LiCo2Ge (Fm-3m) | PBE | magnetic moment: 0.00 μB per formula unit
Fe2B (I4/mcm) | PBEsol | total magnetization: 3.28 μB per formula unit
Sr2FeNbO6 (Fm-3m) | WC (remark: not the ground state; doubtful: the run may have ended in a false, metastable or unconverged electronic or spin state) | magnetic moment: 1.52 μB/formula unit
KNiBr4 (P-1) | r2SCAN+U+rVV10 | magnetic moment per formula unit: 1.00 μB
PdFe (R-3m) | PBEsol | total spin moment: 3.27 μB/formula unit
YZn3N3 (R-3m) | HSE06 | total spin moment: 0.00 μB/formula unit
CaNiC2O6 (R-3) | r2SCAN | total magnetic moment: 2.0 μB/formula unit
Ba(N3)2 (P21/m) | r2SCAN | total spin moment: 0.00 μB/formula unit
tetrataenite (NiFe) | r2SCAN | M_tot per f.u.: 3.50 μB
CaTi3SiN2 (P4/nmm) | r2SCAN (remark: the magnetic order is undecided) | total spin moment: 0.35 μB/formula unit
FeCo2Nb2O8 (C2/c) | PBE+U (remark: another spin order may be lower) | net magnetic moment: 10.00 μB/formula unit
K2Ca8Pb3Bi2 (I4/mmm) | PBE | total spin moment: 0.00 μB per formula unit
Na6NiCl8 (Fm-3m) | r2SCAN+U | total magnetic moment per formula unit: 0.00 μB
KLa2FeO6 (R-3) | r2SCAN (remark: another spin order may be lower) | total magnetic moment per formula unit: 3.0 μB
RbCaAu2As2 (P63/mmc) | r2SCAN | net magnetic moment: 0.00 μB/formula unit
SrGe2 (P6/mmm) | PBE | M_tot per f.u.: 0.00 μB